Calculations on amorphous IZO (Zn:In = 64:36) with r2SCAN+rVV10 (remark: a learned potential made the glass) yield an optical dielectric constant of 4.54 and a zero-frequency dielectric constant of 14.8.

Calculations on amorphous ZTO (Sn:Zn = 79:21) with r2SCAN+rVV10 (remark: a learned potential made the glass) yield an optical dielectric constant of 4.26 and a zero-frequency dielectric constant of 15.1.

Calculations on amorphous Si30.3Mg13.6O20.2N35.9 with r2SCAN+rVV10 (remark: a learned potential made the glass) yield an optical dielectric constant of 3.50 and a zero-frequency dielectric constant of 9.24.

Calculations on amorphous (Zr0.89Ti0.11)O2 with r2SCAN+rVV10 (remark: a learned potential made the glass) yield an optical dielectric constant of 4.86 and a zero-frequency dielectric constant of 26.1.

Calculations on amorphous Ti37Hf32Al31 oxide with r2SCAN+rVV10 (remark: a learned potential made the glass) yield an optical dielectric constant of 4.33 and a zero-frequency dielectric constant of 19.9.

Calculations on amorphous Ge44Si26Se30 with r2SCAN+rVV10 (remark: a learned potential made the glass) yield an optical dielectric constant of 14.6 and a zero-frequency dielectric constant of 19.5.

Calculations on amorphous Si30.1B7.5O44.3N18.1 with r2SCAN+rVV10 (remark: a learned potential made the glass) yield an optical dielectric constant of 2.60 and a zero-frequency dielectric constant of 4.79.

Calculations on amorphous Si19.7Al13.3Y4.9O52.8N9.3 with r2SCAN+rVV10 (remark: a learned potential made the glass) yield an optical dielectric constant of 2.89 and a zero-frequency dielectric constant of 8.21.

With r2SCAN+rVV10, we obtain for amorphous Al17.2Zn14.6In11.2O57.1 (remark: a learned potential made the glass) an optical dielectric constant of 3.61 and a zero-frequency dielectric constant of 12.0.

With r2SCAN+rVV10, we obtain for amorphous Zr58Hf27La15 oxide (remark: a learned potential made the glass) an optical dielectric constant of 4.55 and a zero-frequency dielectric constant of 23.8.

Calculations on amorphous Si58Al33Ca9 oxide with r2SCAN+rVV10 (remark: a learned potential made the glass) yield an optical dielectric constant of 2.40 and a zero-frequency dielectric constant of 5.89.

Calculations on amorphous germanium-silicon-tellurium-selenium (28 at.% Ge, 17 at.% Si, 29 at.% Te and 26 at.% Se) with r2SCAN+rVV10 (remark: a learned potential made the glass) yield an optical dielectric constant of 10.4 and a zero-frequency dielectric constant of 16.6.